Simulation summary

BeGeP2 in I-42d, Pm on Ge's site; r2SCAN with HSE06 band edges; non-4f unpaired-electron count for net charge +1 0.00; non-4f unpaired-electron count for net charge 0 1; non-4f unpaired-electron count for net charge -1 0.00
cubic Y2O3 in Ia-3, Mg on Y's site, site 24d at 0.28 0 0.25; DD-RSH-CAM (remark: further charges may be stable); double donor level (2+/1+) above E_v 1.88 eV; double donor level (2+/1+) below E_c 5.18 eV; donor level (1+/0) above E_v 2.20 eV; donor ionization energy (1+/0) 4.85 eV; acceptor ionization energy (0/1-) 2.32 eV; acceptor level (0/1-) below E_c 4.74 eV
La2SbS5Br in Pnma; r2SCAN; number of electrons in occupied 3p states per S atom 4.6; S 3p-band center vs. VBM (occupied states) -2.18 eV; number of electrons in occupied 4p states per Br atom 5.4; Br 4p-band center vs. VBM (occupied states) -2.19 eV
BNH2Br2 in Cmc21; r2SCAN+rVV10; closest N–H contact distance 1.03 Å; closest B–N contact distance 1.56 Å; closest B–Br contact distance 2.02 Å
Au2Zn2Al in Cmc21, (110) surface, 12.5 Å film; optB88-vdW; density of electronic states g(E) within roughly 0.2 eV on either side of the Fermi level 0.258 states/eV per atom
GaAlF6 in R-3, electrons as charge carriers; r2SCAN + spin-orbit coupling; thermopower at 900 K for a doping level of 1e+18 cm⁻³ -567 uV/K; thermopower at 900 K for a doping level of 1e+19 cm⁻³ -369 uV/K; thermopower at 900 K for a doping level of 1e+20 cm⁻³ -183 uV/K
Pt3Hf on amorphous HfO2; r2SCAN (remark: a learned potential made the glass); vacuum WF of the gate electrode with the dielectric removed 4.39 eV; work of separation W_sep without relaxation 2.33 J m-2
TiTa5Ru6 in Immm; r2SCAN; closest Ti–Ru contact distance 2.62 Å; closest Ta–Ru contact distance 2.67 Å